Simulation summary

1. Mo₅NbTa₆ in Cmmm: r2SCAN mean Bader basin volume (Ta) 16.0 Å³, mean Bader basin volume (Nb) 16.1 Å³, mean Bader basin volume (Mo) 18.0 Å³
2. ordered LiCdP₀.₅Sb₀.₅ in R3m: SevenNet-0 (machine-learned potential) lowest optical phonon at the zone centre (negative if imaginary) 49.61 cm⁻¹
3. low-temperature argyrodite Li₆AsS₅I: r2SCAN (remark: signs depend on the cell's orientation) electrons' part of the Pockels coefficient (r33) 0.23 pm/V, electrons' part of the Pockels coefficient (r13) -0.19 pm/V, electrons' part of the Pockels coefficient (r21) 0.33 pm/V, electrons' part of the Pockels coefficient (r11) 0.29 pm/V, electrons' part of the Pockels coefficient (r51) -0.19 pm/V, electrons' part of the Pockels coefficient (r62) 0.33 pm/V
4. CdSrF₄ in I4₁/a: vdW-DF2 theoretical smallest direct gap 3.955 eV
5. YRhGaAl4 in P4/mmm: r2SCAN electrons per atom (filled shells, Ga 4p) 2.2, band centre from the Fermi level (filled shells, Ga 4p) -3.07 eV, electrons per atom (filled shells, Al 3p) 2.0, band centre from the Fermi level (filled shells, Al 3p) -3.66 eV
6. (11-3)-oriented BiNa₂SbSe₄ surface in Cm: r2SCAN surface energy 0.3 J/m2
7. PtPdTi in Pnma: r2SCAN electrons per atom (filled shells, Ti 3d) 2.8, band centre from the Fermi level (filled shells, Ti 3d) -2.48 eV, electrons per atom (filled shells, Pd 4d) 9.2, band centre from the Fermi level (filled shells, Pd 4d) -3.46 eV, electrons per atom (filled shells, Pt 5d) 8.9, band centre from the Fermi level (filled shells, Pt 5d) -3.86 eV
8. NiTaHf₂ in P4/mmm: PBEsol density of states within about 0.2 eV of the Fermi level 0.782 states/eV per atom, mean Fermi velocity 3.648 10⁵ m/s, shear modulus (Hill average) 47.25 GPa, Young's modulus (Hill average) 129.0 GPa, elastic constant C11 242.3 GPa, elastic constant C12 94.73 GPa
9. Al₅Pt₄Rh in P4/mmm: PET-OMat-S (machine-learned potential) lowest optical phonon at the zone centre (negative if imaginary) 41.90 cm⁻¹
10. Ga₂MgS₄ in P-42m: r2SCAN electron density of states mass 0.25 m_e, effective density of conduction states at 300 K 3.2e+18 per cm³, distance to the next conduction band 0.56 eV, hole mass 1.4 m_e, hole density of states mass 7.8 m_e, effective density of valence states at 300 K 5.4e+20 per cm³
11. C₇H₇BrSe in Pna2₁: r2SCAN + SOC r2SCAN gap with the coupling 3.23 eV
12. Cu2HgGeTe3S in Cm: r2SCAN + SOC (remark: The undoped crystal's own electrons and holes change the coefficient by 10 μV/K or more up to 10²⁰ per cm³ at 300 K, up to 10²⁰ at 600 K and up to 10²⁰ at 900 K, and the second set's often at heavier doping and lower temperature too. Those values, of which some even have their sign reversed, hang on the overlap, and on giving electrons and holes the same relaxation time. r2SCAN can close a real gap. HSE06 gives these bands a gap of 0.27 eV) undoped Seebeck coefficient with scattering by density of states (300 K) -62 μV/K, undoped Seebeck coefficient with scattering by density of states (600 K) -65 μV/K, undoped Seebeck coefficient with scattering by density of states (900 K) -59 μV/K